First-principles data

We ran r2SCAN on Mn5HgS2Te4 (P3m1) (remark: not the ground state) and found that its cell volume (Z = 1) is 350.7 Å³.

We ran EAM (force field) on Mg6CoNi2 (#3) (remark: doubtful: it relaxed to a cell whose proportions differ from the given one's by over 8%) and found that its cell volume is 345.1 Å³ and its number of atoms in the cell is 18.